Calculations on HfGeO4 (I-4m2) with PBEsol yield a conventional cell volume of 147.6 Å³ and a number of formula units Z of 2.

Calculations on orthorhombic As₃GaIn₂ (Imm2) with MACE-MPA-0 (machine-learned potential) yield a volume of the unit cell of 332.7 Å³ and a number of formula units Z of 2.